First-principles data

crystal  symmetry  system  functional  result  lab value
zinc telluride (ZnTe)  -  +2% uniaxial strain along [111]  PW91  computed smallest valence-to-conduction band gap at the same k-point 1.174 eV  unstrained ZnTe (cubic, F-43m): band gap 2.26 eV (300 K)
Ti2CAl MAX phase  -  -  r2SCAN  average volume per atom 14 Å³/atom  -
Hg4[B3O5(OH)]2·H2O  P1  -  r2SCAN  density 4.87 g/cm3; cohesive energy E_c 4.89 eV atom⁻¹  -
UTeO6  Cmcm  (110) surface  HSE06, with the vacuum from r2SCAN+rVV10  surface ionization energy (HSE06) 7.16 eV; E_vac − E_CBM (HSE06, most stable face) 3.77 eV  -
AgRhO2  P63/mmc  (10-10) surface, 7.9 Å film  PW91  surface IP 4.7 eV  -
TiCoB  Pnma  -  PBE  K_0 230 GPa  -
ZrV2C3  I4/mmm  -  LDA  average volume per atom 10 Å³/atom  -
KLaTi2O6  P4/mmm  -  PBEsol  lattice parameter along the a axis 3.886 Å; lattice parameter c 7.805 Å  -
TiRuNiAl  P4mm  -  r2SCAN  electronic density of states near the Fermi level (within about 0.2 eV) 0.324 states/eV per atom; mean Fermi velocity ⟨v_F⟩ 4.184 10⁵ m/s; ħω_p (directional average) 3.722 eV; ħω_p,ab 4.381 eV; bare c-axis plasma frequency ω_p,c 1.784 eV; direction-averaged ρλ 17.25 10⁻¹⁶ Ω m²  -
fluorite-type mercury difluoride  -  -  r2SCAN+rVV10  ν (Hill average) 0.411; polycrystalline longitudinal elastic wave velocity v_l 3.861 km s⁻¹; aggregate shear-wave velocity V_S 1.498 km s⁻¹; elastic Debye temperature θ_D 208.9 K  -
PdSiS3  Pmma  -  HSE06+D3  net magnetic moment μ 0.0 Bohr magnetons per atom  -
Na6PBi  P-6m2  +1.5% biaxial strain in the (0001) plane  PBEsol  lowest ω_opt(Γ) (< 0 if imaginary) 50.70 1/cm  -